Simulation summary

Formula & Space group & System & Method & Remark & Result & experiment \\
\hline
monoclinic ZrO2 & P21/c & Mg on Zr's site next to N on O's site & DFT (r2SCAN) & the host may rearrange around N_O(+3) & pair binding energy (energy released on pairing) for Mg$_{\mathrm{Zr}}$ (q = 0) + N$_{\mathrm{O}}$ (q = +3) → (Mg$_{\mathrm{Zr}}$-N$_{\mathrm{O}}$) (q = +3) 3.39 eV; pair binding energy (energy released on pairing) for Mg$_{\mathrm{Zr}}$ (q = -2) + N$_{\mathrm{O}}$ (q = +3) → (Mg$_{\mathrm{Zr}}$-N$_{\mathrm{O}}$) (q = +1) 2.51 eV & - \\
TiGeO$_4$ & I$\bar{4}$m2 & - & DFT (r2SCAN) & - & average volume per atom 11 Å³ per atom & - \\
Mo$_6$InSe$_8$ Chevrel phase & - & - & DFT (r2SCAN) & - & calculated energy band gap 0.0 eV & band gap 0 eV (Mo6PbS8 type, a metal, no gap) \\
crystalline Mo3ScN4 on amorphous Al2O3 & - & - & DFT (r2SCAN) & a learned potential made the glass; this method failed its lab check & EWF 3.521 eV & - \\